SevenNet-l3i5 (machine-learned potential) predicts that monoclinic Cr2Co2C in C2/m, #12 has a conventional cell volume of 101.8 Å³ and a number of atoms in the cell of 10.
r²SCAN+rVV10 gives monoclinic CsInS2 in C2/c, #15 a conventional cell volume (64 atoms) of 2015 Å³.
r²SCAN+rVV10 predicts that monoclinic NbTeF2 in P21/m, #11 has a volume of the unit cell (64 atoms) of 1125 Å³.
r2SCAN gives rhombohedral Cs2SnTe3O12 in R-3m, #166 a unit cell volume (hexagonal axes, 54 atoms) of 811.1 Å³ and a volume per atom of 15.02 Å³.
PBEsol predicts that ZrWGe in P4/nmm has a cell volume of 104.1 Å³, a number of formula units Z of 2 and a volume per atom of 17.35 Å³.
rVV10 gives VCrP2Se8 in C2 a unit cell volume of 579.8 Å³ and a number of formula units Z of 2.
r2SCAN gives trigonal AcRuCoO6 in P-31m, #162 a cell volume V of 236.8 Å³ and a number of formula units Z of 2.
vdW-DF2 gives roquesite (copper indium disulfide) a unit cell volume of 381.0 Å³ and a number of formula units Z of 4.
PET-OMat-S (machine-learned potential) gives Ba2SnBi2 in Cmc21 a cell volume of 836.0 Å³, a number of atoms in the cell of 20 and a volume per atom of 41.80 Å³.
HSE06 gives hexagonal Mg2Mn3O8 in P63mc, #186 (remark: doubtful: the cells may differ in a second way, such as a distortion that only some of them made, so their differences needn't come from the stated change) a unit cell volume (26 atoms) of 262.9 Å³ and a volume per atom of 10.11 Å³.
r2SCAN gives fergusonite lutetium orthotantalate in C2/c, #15 a cell volume (Z = 4) of 284.0 Å³.
HSE06 predicts that cubic NbMo2 in Fd-3m, #227 has a volume of the unit cell (Z = 8) of 404.6 Å³ and a volume per atom of 16.86 Å³.
Stillinger-Weber (force field) gives CdHg3Te4 in I-42m a unit cell volume of 540.3 Å³ and a number of atoms in the cell of 16.
r²SCANh gives perovskite barium zirconium trisulfide in Pnma, #62 a volume of the unit cell of 501.2 Å³, a number of atoms in the cell of 20 and a volume per atom of 25.06 Å³.
MACE-MPA-0 (machine-learned potential) predicts that anatase-type zirconium(IV) oxide has a conventional cell volume of 179.9 Å³ and a number of formula units Z of 4.
r2SCAN predicts that tetragonal lead metastannate in P4/mbm, #127 has a cell volume V (10 atoms) of 135.4 Å³ and a volume per atom of 13.54 Å³.